* SrRu2Ga5 (space group No. 71): r2SCAN strontium 4d density of states at the Fermi energy per eV per strontium atom 0.36, ruthenium 4d density of states at the Fermi energy per eV per ruthenium atom 0.85, gallium 4s density of states at the Fermi energy per eV per gallium atom 0.034, gallium 4p density of states at the Fermi energy per eV per gallium atom 0.30
* potassium dawsonite (KAl(CO3)(OH)2): r2SCAN conduction-band density-of-states effective mass 0.62 m0, electron effective density of states (Nc) at 300 K 1.2e+19 cm^-3, ΔE to next CB 0.52 eV, hole mass 5.0 m0, density of states effective mass of holes 4.7 m0, effective DOS Nv (T = 300 K) 2.5e+20 cm^-3
* SbSeCl (space group No. 166), 2D sheet, thickness of 3 layers: r²SCAN+D3(BJ) (remark: doubtful) surface electron affinity 5.34 eV
* Cr5Rh (space group No. 123), (110) facet, 8.0 Å thick layer: PBEsol (remark: doubtful) work function Φ 5.00 eV
* Rb4Ba2SnSb4 (space group No. 9): r²SCAN+rVV10 computed smallest direct gap including spin–orbit coupling (SOC) 0.51 eV
* BaPtIn4 (space group No. 63): r2SCAN ε2 at 0.5 eV excluding the intraband (Drude) term 87, ε2 at 0.75 eV excluding the intraband (Drude) term 58, ε2 at 1 eV excluding the intraband (Drude) term 42, ε2 at 1.25 eV excluding the intraband (Drude) term 37, ε2 at 1.5 eV excluding the intraband (Drude) term 30, ε2 at 2 eV excluding the intraband (Drude) term 17
* Ca5Al9 (space group No. 166): r2SCAN bulk modulus B0 53 GPa
* C11H9CuIN3O (space group No. 2): r²SCAN+rVV10 pressure derivative of the band gap -109 meV/GPa, computed dE_g/d ln V 1.22 eV, computed V(∂Eg^dir/∂V) 1.12 eV, inverse volume compressibility 11.2 GPa
* Sc3Zr2TiCo6 (space group Cmmm): r2SCAN (remark: doubtful) volumetric mass density 6.401 g/cm3, average distance from each atom to its closest neighbor 2.670 angstrom, cell parameter a 4.435 angstrom, b lattice parameter 13.31 angstrom, c-axis lattice parameter 6.320 angstrom, mean Ti–neighbor distance (8 nearest neighbors) 2.657 angstrom
* Ag2In2SiS6 (space group No. 9): r2SCAN (remark: signs depend on the cell's orientation) piezoelectric charge coefficient d31 0.0 pC/N, piezoelectric charge coefficient d32 5.0 pC/N, piezoelectric charge coefficient d33 -7.5 pC/N, piezoelectric charge coefficient d35 -8.0 pC/N
* IrO2 (110) (P42/mnm) grown on BaZnOS (010) (Cmcm): r²SCAN+rVV10 closest atomic contact across the interface 2.38 angstrom, interface dipole potential step ΔV 1.24 eV
* AuAsOS (space group P21), S on As's site, site 2a at 0.03 0.75 0.59: r²SCAN with HSE06 band edges E(+/0) - E_VBM 1.43 eV, E_CBM - E(+/0) 1.44 eV, E(0/-) - E_VBM 1.81 eV, E_CBM - E(0/-) 1.06 eV
* AgHg2InS4 (space group I-42m): r²SCAN + spin-orbit coupling (remark: The undoped crystal's own electrons and holes change the coefficient by 10 μV/K or more up to 10¹⁹ per cm³ at 600 K and up to 10²⁰ at 900 K, and the second set's often at heavier doping and lower temperature too. Those values, of which some even have their sign reversed, hang on the gap, and on giving electrons and holes the same relaxation time. r2SCAN usually makes a gap too narrow. HSE06 gives these bands a gap of 0.90 eV) Seebeck coefficient S of the undoped material at 300 K -338 uV/K, Seebeck coefficient S of the undoped material at 600 K -171 uV/K, Seebeck coefficient S of the undoped material at 900 K -121 uV/K
* ordered Ge0.125Si0.875 (space group No. 25), +3% uniaxial deformation along [001], cell otherwise fixed: M06-2X computed smallest valence-to-conduction band gap at the same k-point 3.376 eV
* Sr2Pt4AuSn3 (space group No. 115): r2SCAN ε2 at 0.5 eV excluding the intraband (Drude) term 69, ε2 at 0.75 eV excluding the intraband (Drude) term 45, ε2 at 1 eV excluding the intraband (Drude) term 23, ε2 at 1.25 eV excluding the intraband (Drude) term 20, ε2 at 1.5 eV excluding the intraband (Drude) term 17, ε2 at 2 eV excluding the intraband (Drude) term 10
* Sr2AgCuO4 (space group No. 123): r2SCAN Ag root mean square displacement (1D RMSD) at 298 K 0.086 angstrom, Sr root mean square displacement (1D RMSD) at 298 K 0.079 angstrom, Cu root mean square displacement (1D RMSD) at 298 K 0.070 angstrom, O root mean square displacement (1D RMSD) at 298 K 0.092 angstrom
* AgHP2O6 (space group No. 15): r²SCAN+rVV10 shifted to the HSE06 gap static refractive index n(0) 1.69, electronic part of the relative permittivity (εel) 2.86, real part of the complex refractive index at 589 nm 1.71, static electronic birefringence 0.050, double refraction for 589 nm light 0.049, Abbe number Vd 49
* calcium nitride fluoride (space group No. 166): r2SCAN K/G 1.54, longitudinal sound velocity vL 6.74 km s⁻¹, shear sound velocity 3.97 km s⁻¹, Debye velocity 4.40 km s⁻¹, Debye temperature 528 K, κ_min 1.3 W/(m·K)
* WOF4 (space group I4/m), (112) surface: r²SCAN+U+rVV10 surface energy γ 0.05 J/m2
* Pt3TeS3Se2 (space group Cm): rVV10 bulk modulus B0 55 GPa
* NaMgLaAg (space group No. 216), at the lattice parameters of CaMgLaAg: r2SCAN DOS near EF (about ±0.2 eV) 0.956 states/eV per atom, mean carrier speed at the Fermi energy 3.441 10⁵ m/s, intraband plasma frequency ωp (isotropic average) 3.839 eV, mean ρ0 × λ over crystal directions 13.46 10⁻¹⁶ Ω m²
* BaMgSnAs2 (space group No. 36): r²SCAN+rVV10 ΔE_hull 59 meV per atom, cohesive energy per atom 3.57 eV/atom, volumetric mass density 4.78 g/cm3, formation energy with SOC -0.848 eV/atom
* BaPdSnSi2 (space group No. 107), at the lattice parameters of BaPdGeSi2: HSE06 DOS near EF (about ±0.2 eV) 0.274 states/eV per atom
* V3MnRh4 (space group No. 26): r2SCAN net magnetization 0.11 μ_B/atom